YAlN2 [No. 156] (P = 6 GPa) was studied in DFT (PBEsol) (remark: without LO-TO splitting), where its ω_max(Γ) equals 738 1/cm.
TaRhCo2 [No. 123] was studied in DFT (PBEsol) (remark: without LO-TO splitting), where its ω_max(Γ) equals 258 1/cm.
Within MACE-MPA-0 (machine-learned potential), TaWMo2 [No. 10] (remark: without LO-TO splitting) is found to have an ω_max(Γ) of 225 1/cm.
ScAuO2 [P63/mmc] was studied in DFT (PBEsol) (remark: without LO-TO splitting), where its ω_max(Γ) equals 692 1/cm.
Within DFT (PBEsol), Mg3BPb [Pm-3m] (remark: without LO-TO splitting) is found to have an ω_max(Γ) of 535 1/cm.
Within GFN1-xTB (tight binding), In2AlP2As [No. 119] (remark: without LO-TO splitting) is found to have an ω_max(Γ) of 365 1/cm.
Within DFT (r2SCAN), V2TaNbC4 [No. 123] (remark: without LO-TO splitting) is found to have an ω_max(Γ) of 750 1/cm.
Within PET-OMAD-S (machine-learned potential), NbVC [P3m1] (remark: without LO-TO splitting) is found to have an ω_max(Γ) of 649 1/cm.